Simulation summary

rock-salt zirconium(III) nitride (space group Fm-3m, #225) | optB88-vdW | unit cell volume (Z = 4): 97.15 Å³
La2Li2Se3 (space group R-3m, #166) | r²SCAN+rVV10 | unit cell volume (hexagonal axes, Z = 6): 1001 Å³
Pt2PdFe (space group P4/mmm, #123) | HSE06 hybrid DFT | unit cell volume (4 atoms): 58.47 Å³ | volume per atom: 14.62 Å³
CdSrBaAs2 (space group Cmc2_1, #36) | DFT (PBEsol) | unit cell volume (20 atoms): 588.6 Å³
Rh5V2Si (space group P4/mmm, #123) | r2SCAN meta-GGA | unit cell volume (8 atoms): 106.4 Å³ | volume per atom: 13.30 Å³
KPbI3F2 (space group I4mm) | r2SCAN meta-GGA | unit cell volume: 460.5 Å³ | number of formula units Z: 2 | volume per atom: 32.89 Å³
Ni4Cu3TmO12 (space group Im-3, #204) | r2SCAN meta-GGA | unit cell volume (Z = 2): 363.2 Å³
Ti2PbBaO6 (space group Pmm2, #25) | SevenNet-l3i5 (machine-learned potential) | unit cell volume (10 atoms): 132.7 Å³ | volume per atom: 13.27 Å³
AuTlS (space group Cmcm, #63) | vdW-DF3-opt2 | unit cell volume: 320.0 Å³ | number of formula units Z: 4
B1 beryllium monoxide | PBEsol+D3(BJ) | unit cell volume (8 atoms): 46.64 Å³ | volume per atom: 5.830 Å³
Fr2AgBiBr6 (space group Fm-3m) | HSEsol | unit cell volume: 1416 Å³ | number of formula units Z: 4 | volume per atom: 35.41 Å³
chalcopyrite copper iron disulfide | revPBE | unit cell volume: 296.5 Å³ | number of atoms in the cell: 16
Ge2Bi2Te5 (space group P1, #1) | PET-OMat-S (machine-learned potential) | unit cell volume (Z = 1): 308.5 Å³ | volume per atom: 34.27 Å³
AlCdSbS (space group R3m, #160) | r2SCAN meta-GGA | unit cell volume (hexagonal axes): 328.6 Å³ | number of atoms in the cell: 12
Nb11Mo (space group Cmmm) | vdW-DF3-opt2 | unit cell volume: 421.2 Å³ | number of formula units Z: 2
yttrium monochloride (space group R-3m, #166) | HSE06 hybrid DFT | unit cell volume (hexagonal axes): 374.0 Å³ | number of formula units Z: 6 | volume per atom: 31.17 Å³
HfSSe (space group R3m, #160) | rev-vdW-DF2 | unit cell volume (hexagonal axes, Z = 12): 849.6 Å³ | volume per atom: 23.60 Å³
Lu3PO3 (space group C2/m, #12) | r2SCAN meta-GGA | unit cell volume (28 atoms): 446.0 Å³ | volume per atom: 15.93 Å³
PdKRbP2 (space group Cmcm, #63) | r²SCAN+rVV10 | unit cell volume (Z = 4): 528.2 Å³ | volume per atom: 26.41 Å³
SrZn2As2 (space group P-3m1) | CHGNet 0.3.0 (machine-learned potential) | unit cell volume: 116.6 Å³ | number of atoms in the cell: 5
Ga2Cu4AgLiS8 (space group Amm2, #38) | r2SCAN meta-GGA | unit cell volume: 604.2 Å³ | number of formula units Z: 2 | volume per atom: 18.88 Å³
NaSi19C18H15 (space group P1, #1) | r2SCAN meta-GGA | unit cell volume: 611.6 Å³ | number of atoms in the cell: 53 | volume per atom: 11.54 Å³
YHf2Al4 (space group I4/mmm) | DFT (PBEsol) | unit cell volume: 276.6 Å³ | number of formula units Z: 2 | volume per atom: 19.76 Å³
Sr3TeS2 (space group P-3m1) | r²SCAN+rVV10 | unit cell volume: 181.4 Å³ | number of atoms in the cell: 6
AlTaO4 (space group P2/c) | PET-OMat-S (machine-learned potential) | unit cell volume (Z = 2): 124.0 Å³ | volume per atom: 10.33 Å³
MgTiCl6 (space group R-3) | WC | unit cell volume (hexagonal axes, 24 atoms): 523.2 Å³
ReMg2B4F (space group R-3m, #166) | r2SCAN meta-GGA | unit cell volume (hexagonal axes): 233.0 Å³ | number of formula units Z: 3
AlGaPd2Mg4 (space group P-6m2, #187) | PET-OMAD-S (machine-learned potential) | unit cell volume: 141.8 Å³ | number of atoms in the cell: 8
IrLaO4 (space group P2_1/c, #14) | DFT (PBEsol) | unit cell volume: 311.4 Å³ | number of formula units Z: 4
Ir3Ho5 (space group P6_3/mcm, #193) | r2SCAN meta-GGA | unit cell volume: 361.9 Å³ | number of formula units Z: 2
CuAl2 (space group P-3m1, #164) | DFT (PBE) | unit cell volume: 44.43 Å³ | number of formula units Z: 1
GeSiN2O (space group P2_1, #4) | MACE-MPA-0 (machine-learned potential) | unit cell volume (10 atoms): 132.3 Å³ | volume per atom: 13.23 Å³